When Co$_2$NiPd (P2$_1$/m) is calculated with r²SCAN, the unit cell volume is 95.24 Å³ and the number of formula units Z is 2. We ran r²SCAN on SbNi$_8$CuSn$_2$ (P3m1) and found that its volume of the conventional unit cell (Z = 1) is 153.0 Å³. We ran WC on cubic perovskite YAlO3 (Pm-3m) and found that its volume of the conventional unit cell is 49.92 Å³ and its number of atoms in the cell is 5. We ran r²SCAN on HgZnF$_6$ (P-1) and found that its conventional cell volume is 114.1 Å³ and its number of formula units Z is 1. When (Br$_2$)(Cl$_2$)(ICl$_3$) (P1) is calculated with rev-vdW-DF2, the unit cell volume (8 atoms) is 245.3 Å³ and the volume per atom is 30.66 Å³. We ran RPBE on Na2ZnGe2Se6 (I4/mcm) and found that its volume of the unit cell (44 atoms) is 1315 Å³ and its volume per atom is 29.88 Å³. We ran r2SCANh on LiMgAlP$_2$ (F-43m) and found that its unit-cell volume is 1517 Å³ and its number of atoms in the cell is 80. When HgGa$_4$Bi$_4$Se (R3m) is calculated with r²SCAN, the unit-cell volume (hexagonal axes, Z = 3) is 949.2 Å³. When Ba$_2$SeH$_2$ (I4/mmm) is calculated with r²SCAN, the unit-cell volume (10 atoms) is 242.9 Å³. We ran r2SCAN+rVV10 on Na3InU3Se8 (R-3m) and found that its conventional cell volume (hexagonal axes, Z = 3) is 1225 Å³ and its volume per atom is 27.22 Å³. We ran GGA-PBEsol on Hf$_2$ZrRhAu$_2$Al$_3$ (Amm2) and found that its unit cell volume is 315.9 Å³ and its number of atoms in the cell is 18. We ran MACE-MPA-0 (machine-learned potential) on BaPdGe3 (I4mm) and found that its unit-cell volume (10 atoms) is 225.0 Å³. We ran r²SCAN on orthorhombic TiPd martensite and found that its unit cell volume (Z = 2) is 62.12 Å³. When ScVMo2 (P2/m) is calculated with SevenNet-l3i5 (machine-learned potential), the cell volume is 64.97 Å³ and the number of atoms in the cell is 4. When K2Pb2Se3 (I213) is calculated with r2SCAN+rVV10, the volume of the conventional unit cell (Z = 4) is 839.7 Å³. We ran GFN1-xTB (tight binding) on zincblende gallium phosphide (F-43m) and found that its cell volume is 180.5 Å³, its number of formula units Z is 4 and its volume per atom is 22.56 Å³.